{"formula": "SrCa3Fe4Sn12", "sg": "#223", "xc": "r2SCAN", "magnetic moment [μB/atom]": 0.00}
{"formula": "Tl3MnHf2Se6", "sg": "#12", "xc": "r2SCAN+rVV10", "Hf–Se nearest-neighbor distance [angstrom]": 2.67, "Mn–Se nearest-neighbor distance [angstrom]": 2.69, "Tl–Se nearest-neighbor distance [angstrom]": 3.37}
{"formula": "BaLaNpO6", "sg": "#163", "case": "Np-237 Mossbauer data", "xc": "r2SCAN", "Np isomer shift δ (vs. NpAl2) [mm/s]": -81, "e²qQ for Np [mm/s]": 63.82, "neptunium electric field gradient (V_zz) [×10²¹ V/m²]": 32.6, "asymmetry parameter of the electric field gradient at Np": 0.00}
{"formula": "AgZn2MnSe4", "sg": "#121", "xc": "r2SCAN", "electronic DOS at the Fermi energy [per eV per atom]": 0.32}